Calculated properties

Crystal; Symmetry; Theory; Result
orthorhombic BaSb2Se4; No. 63; r²SCAN+rVV10; "EFG tensor eigenvalue Vzz for Ba 6.53 ×10²¹ V/m²; asymmetry parameter of the electric field gradient at Ba 0.25; magnitude of the Ba quadrupole coupling constant 37.3 MHz; Ba NQR frequency ν_NQR (highest line) 18.8 MHz; EFG tensor eigenvalue Vzz for Sb -5.35 ×10²¹ V/m²; asymmetry parameter of the electric field gradient at Sb 0.34"
tetragonal Cd3ZnTe4; No. 121; r²SCAN+rVV10; "EFG tensor eigenvalue Vzz for Zn 0.00 ×10²¹ V/m²; EFG tensor eigenvalue Vzz for Te 2.58 ×10²¹ V/m²; asymmetry parameter of the electric field gradient at Te 0.54"
monoclinic LaAcI5; No. 11; r²SCAN+rVV10; "EFG tensor eigenvalue Vzz for La 5.50 ×10²¹ V/m²; asymmetry parameter of the electric field gradient at La 0.07; magnitude of the La quadrupole coupling constant 27.4 MHz; La NQR frequency ν_NQR (highest line) 5.87 MHz; EFG tensor eigenvalue Vzz for Ac -7.92 ×10²¹ V/m²; asymmetry parameter of the electric field gradient at Ac 0.20"
monoclinic SrLaCuGaO5; No. 8; r²SCAN+U; "EFG tensor eigenvalue Vzz for Sr -4.40 ×10²¹ V/m²; asymmetry parameter of the electric field gradient at Sr 0.67; magnitude of the Sr quadrupole coupling constant 32.5 MHz; Sr NQR frequency ν_NQR (highest line) 5.21 MHz; EFG tensor eigenvalue Vzz for La -11.1 ×10²¹ V/m²; asymmetry parameter of the electric field gradient at La 0.32"